{"compound": "trigonal TiSi2C3", "space_group": "P3m1", "method": "DFT (r2SCAN)", "unit cell volume [Å³]": 67.46, "number of formula units Z": 1, "volume per atom [Å³]": 11.24}
{"compound": "orthorhombic LiFe2Ru6Al3", "space_group": "Immm", "method": "DFT (r2SCAN)", "unit-cell volume (24 atoms) [Å³]": 311.3}
{"compound": "triclinic La17Sn6RuO36", "space_group": "P1", "method": "DFT (r2SCAN)", "cell volume V [Å³]": 1047, "number of atoms in the cell": 60}
{"compound": "monoclinic K2Ba2GaGe2", "space_group": "C2/m", "method": "DFT (r2SCAN)", "cell volume [Å³]": 1059, "number of formula units Z": 4}
{"compound": "Cu2InScO4", "space_group": "P-3m1", "method": "DFT (PBEsol)", "unit cell volume (Z = 1) [Å³]": 104.6, "volume per atom [Å³]": 13.07}
{"compound": "Ti3SiC2", "space_group": "P63/mmc", "method": "r²SCAN+D3", "unit cell volume (12 atoms) [Å³]": 141.8, "volume per atom [Å³]": 11.82}
{"compound": "monoclinic (NH4)2V2HCl5", "space_group": "Pm", "method": "r²SCAN+rVV10", "unit cell volume (18 atoms) [Å³]": 232.7, "volume per atom [Å³]": 12.93}
{"compound": "SnGe2SiO8", "space_group": "C2", "method": "DFT (PBEsol)", "cell volume [Å³]": 366.9, "number of formula units Z": 2}
{"compound": "orthorhombic Ce2GaSb4As", "space_group": "Cmmm", "method": "PET-OMat-S (machine-learned potential)", "unit-cell volume (Z = 4) [Å³]": 801.1}
{"compound": "monoclinic Co2Cu3Al2", "space_group": "C2/m", "method": "DFT (PBEsol)", "cell volume [Å³]": 162.0, "number of formula units Z": 2, "volume per atom [Å³]": 11.57}
{"compound": "Ba2PdAgC", "space_group": "P4/mmm", "method": "MACE-MPA-0 (machine-learned potential)", "unit cell volume (Z = 1) [Å³]": 142.9}
{"compound": "tetragonal SrMgAgSi2", "space_group": "I-4m2", "method": "PET-OMat-S (machine-learned potential)", "cell volume V (Z = 2) [Å³]": 212.8}
{"compound": "Fe2NiIrAl", "space_group": "I4mm", "method": "DFT (r2SCAN)", "volume of the conventional unit cell [Å³]": 124.5, "number of atoms in the cell": 10}
{"compound": "WTi2C2Si", "space_group": "P63/mmc", "method": "SCAN+rVV10", "unit cell volume (Z = 2) [Å³]": 142.5, "volume per atom [Å³]": 11.88}
{"compound": "V3Mn4Ga", "space_group": "Pmmm", "method": "rVV10", "remark": "doubtful", "unit cell volume [Å³]": 97.82, "number of formula units Z": 1}
{"compound": "rhombohedral In2AlBZrO6", "space_group": "R3m", "method": "MACE-MPA-0 (machine-learned potential)", "cell volume V (hexagonal axes, Z = 3) [Å³]": 520.5}
{"compound": "cotunnite-type BaH2", "method": "vdW-DF2", "volume of the conventional unit cell (12 atoms) [Å³]": 234.2}
{"compound": "ScLu3Zr2", "space_group": "P-62m", "method": "SevenNet-l3i5 (machine-learned potential)", "volume of the unit cell [Å³]": 155.9, "number of formula units Z": 1, "volume per atom [Å³]": 25.99}
{"compound": "orthorhombic ScGaSiO5", "space_group": "Pnnm", "method": "DFT (r2SCAN)", "volume of the unit cell [Å³]": 399.7, "number of formula units Z": 4}
{"compound": "bcc Mo", "method": "MACE-MPA-0 (machine-learned potential)", "unit-cell volume (2 atoms) [Å³]": 31.29}
{"compound": "tetragonal BaFCl", "space_group": "P4/nmm", "method": "PET-MAD-S 1.6 (machine-learned potential)", "volume of the unit cell (6 atoms) [Å³]": 140.7, "volume per atom [Å³]": 23.45}
{"compound": "hexagonal Ti3Ir2RhIn3", "space_group": "P-62m", "method": "DFT (PBEsol)", "volume of the unit cell (Z = 1) [Å³]": 148.8, "volume per atom [Å³]": 16.53}
{"compound": "tetragonal Ta2Pd5RuSi4", "space_group": "I4/mmm", "method": "HISS", "cell volume [Å³]": 339.5, "number of formula units Z": 2}
{"compound": "AgIn5", "space_group": "P4/mmm", "method": "DFT (r2SCAN)", "conventional cell volume [Å³]": 145.7, "number of formula units Z": 1}